Calculated properties

Calculations on ThRuH6 (R-3m, No. 166) with r2SCAN yield a calculated bandgap of 2.39 eV.
With r2SCAN, we obtain for La2PdCuGe4 (Amm2, No. 38) an ε″ (interband, 3 eV) of 14 and an ε″ (interband, 5 eV) of 8.1.
Calculations on BaSn(OH)6 (P21/c) with r2SCAN yield a Fröhlich coupling constant α for electrons of 3.17, a stabilisation energy of the electron polaron of 145 meV, an electron polaron mass of 0.91 m_e and an effective longitudinal optical phonon frequency of 44 meV.
Calculations on TiNb6Mo2 (C2/m, No. 12) with r2SCAN yield a mean atomic volume of 17.3 Å3/atom.
With r2SCAN, we obtain for Y3Rh2 (P4/mbm, No. 127) a density of states at the Fermi energy of 0.58 per eV per atom.
Calculations on Ba2Mg3In4Ga (P-4m2) with r2SCAN yield a bulk elastic modulus of 37 GPa.
Calculations on MgAu3 (P63/mmc) with r2SCAN yield a density of states at the Fermi energy of 0.26 per eV per atom.
With HSE06, we obtain for Ag6(AsF6)F6 (R-3, No. 148) a size of the largest magnetic moment inside any silver atomic sphere of 0.11 μ_B.
Calculations on C17H13BrN4O2 (P-1, No. 2) with r²SCAN+rVV10 yield a conduction-band density-of-states effective mass of 4.1 m_e, a NC (300 K) of 2.1e+20 cm^-3, a spacing of the two lowest CBs of 0.05 eV, a mh of 9.0 m_e, a hole DOS effective mass of 8.5 m_e and a valence band effective density of states Nv at 300 K of 6.2e+20 cm^-3.
With r2SCAN, we obtain for spinel CuV2S4 a number of electrons in occupied 3d states per Cu atom of 9.6, a band center ε_3d − EF of occupied Cu states of -2.50 eV, a number of electrons in occupied 3d states per V atom of 3.6, a band center ε_3d − EF of occupied V states of -2.44 eV, a number of electrons in occupied 3p states per S atom of 4.7 and a band center ε_3p − EF of occupied S states of -3.78 eV.
Calculations on SrCa2PuO6 (R3, No. 146) with r2SCAN yield a net spin moment of 0.20 Bohr magnetons per atom.
Calculations on MgNi9Ge2 (P4/mmm) with r2SCAN yield a density of states at the Fermi energy of 0.64 per eV per atom.